First-principles data

| Crystal | Symmetry | Case | Functional | Remark | Result | experiment |
|---|---|---|---|---|---|---|
| CaMn2O4 | P2_1/m | - | DFT-HSE06 | - | calculated minimum direct band gap 3.34 eV | - |
| AlCsNa2O3 | C2/m | - | DFT-r2SCAN | - | net magnetic moment μ 0.00 μ_B/atom | - |
| AgPtO2 | P2/m | - | DFT-r2SCAN | - | E_hull 23 meV/atom; cohesive energy of the solid 4.02 eV/atom; crystallographic density Dx 10.24 g/cm3; SOC-corrected formation energy -0.467 eV/atom | - |
| ordered Mg0.5Hg0.5GeAs2 | I-4 | uniaxial strain ε = +2.4% along [001] | DFT-r2SCAN | - | frequency of the lowest Γ-point optical mode (negative values denote imaginary frequencies) 42.94 cm^-1 | - |
| Sb2Se2Te | R-3m | neutral Sb vacancy (V(Sb)) | r2SCAN+rVV10 | - | total magnetic moment change ΔM upon vacancy formation 0.00 μ_B | - |
| amorphous Si3N4 on GaN | - | - | r2SCAN with hybrid band edges | a learned potential made the glass | valence band offset ΔEv (positive if lower in Si3N4) -0.087 eV | the interface of GaN with Si3N4: valence band offset 0.6 eV (Si3N4's edge is the higher, MBE film, in situ XPS) |
| ordered Ga0.5Al0.5P | P-4m2 | (112)-oriented surface | r2SCAN+rVV10 | - | surface energy γ 1.12 J/m2 | - |
| F2Ru3S5 | Cmcm | - | r2SCAN+rVV10 | - | heat of formation -0.76 eV/atom | - |
| AlBGaSb3 | Cc | P1 site ordering, fraction of unlike pairs = 71% | LMBJ | - | calculated band gap 1.00 eV | - |
| Ba5Zn6 | Cmmm | - | revTPSS | - | crystallographic density Dx 5.06 g/cm3; Fermi-level density of states 0.97 per eV per atom | - |
| Cu2RuTi3 | P4/mmm | - | DFT-r2SCAN | - | Ti 3d partial density of states at the Fermi level per eV per Ti atom 0.81; Ru 4d partial density of states at the Fermi level per eV per Ru atom 0.18; Cu 3d partial density of states at the Fermi level per eV per Cu atom 0.13 | - |
| Pmmn CuTe(001) on Pmc21 AlInN2(010) [wurtzite (10-10)] | - | - | r2SCAN+rVV10 | - | shortest film–substrate distance 2.82 Å; potential step due to the interface dipole -0.05 eV | - |